First-principles data

| Formula | Symmetry | System | Theory | Remark | Result | lab value |
|---|---|---|---|---|---|---|
| H₃PSe₄ | Cm | - | GLLB-SC | - | mh* (harmonic average over directions) 1.343 m_0 | - |
| Hf3Pt2S7Se3 | P3m1 | - | GLLB-SC | - | mh* (harmonic average over directions) 0.286 m_0 | - |
| half-Heusler NbIrGe | F4̄3m | - | LDA | doubtful | mh* (harmonic average over directions) 0.655 m_0 | - |
| InSiTe2S | C2 | - | HSE06+D3(BJ) | - | mh* (harmonic average over directions) 0.461 m_0; G_VRH 20.48 GPa; E_Hill 51.53 GPa; highest zone-center phonon frequency of the computed cell 549.4 cm^-1; E_mix (ref. InSiTe₃ and InSiS₃, both P3̄1m) 16.07 meV/atom; ν_VRH 0.258 | - |
| AlGaP₂Te₄Se₄ | P1 | +0.5% uniaxial strain along [100] | PBEsol | - | mh* (harmonic average over directions) 0.304 m_0; strain energy per atom 0.095 meV/atom; tension-positive uniaxial stress 0.235 GPa | - |
| Y₄S₃O₄ | Amm2 | at 1.5 GPa | SCAN | - | mh* (harmonic average over directions) 0.907 m_0 | - |
| Al₂SeS | Cmme | 2 + 2 superlattice | TASK | - | mh* (harmonic average over directions) 0.281 m_0 | - |
| CsLiSnBr₂Cl₄ | C2 | - | r2SCAN | doubtful | mh* (harmonic average over directions) 5.774 m_0 | - |
| YAlF6 | Fm-3m | - | HSE06 | doubtful | mh* (harmonic average over directions) 3.752 m_0 | - |
| In₂Ga₂SSe₃ | Cm | - | r²SCAN+D3(BJ) | - | mh* (harmonic average over directions) 0.308 m_0 | - |
| Ba₃SrAsSe₂I | Pm | - | PBEsol | doubtful: the gap is so narrow that the bands may be inverted | mh* (harmonic average over directions) 0.370 m_0 | - |
| rhombohedral bismuth(III) telluride | R3̄m | +2.4% uniaxial strain along [0001] | LDA | doubtful: the gap is so narrow that the bands may be inverted | mh* (harmonic average over directions) 0.066 m_0 | unstrained Bi2Te3 (R-3m): hole mass = 0.2 m_e (300 K) |
| GaAl₇P₂As₆ | Pm | -1% biaxial strain in the (100) plane | TASK | - | mh* (harmonic average over directions) 0.326 m_0 | - |
| CaMgMo₂N₆ | P1 | -1% biaxial strain in the (010) plane | r2SCAN | - | mh* (harmonic average over directions) 1.219 m_0; strain energy per atom 1.599 meV/atom; average in-plane stress (tensile positive) -1.639 GPa | - |
| Cs₄RbCuO₂Se | P4/mmm | - | r²SCAN+D4 | doubtful | mh* (harmonic average over directions) 2.367 m_0 | - |
| BaNb₂F₆ | P3̄1m | - | LDA | doubtful: the gap is so narrow that the bands may be inverted | mh* (harmonic average over directions) 0.191 m_0 | - |